First-principles data

Ca1 O2 [Pna21], -3% (001) biaxial strain by DFT-r2SCAN => longest Ca–neighbour distance in the first coordination sphere 2.468 Å, lattice strain perpendicular to the (001) planes 2.969 %